Computed values

monoclinic Cu₁₀MoV (C2/m) by PBEsol (remark: another spin order may be lower) => magnetic moment per formula unit 1.73 μB
rhombohedral Hf₂EuLaN₄ (R3̄m) by r²SCAN => magnetic moment per formula unit 0.00 μB
monoclinic WSeBr₃ (C2/m) by r2SCAN+rVV10 => magnetic moment per formula unit 0.00 μB
orthorhombic LiB₃O₅ (Amm2) by HSE06 => magnetic moment per formula unit 0.00 μB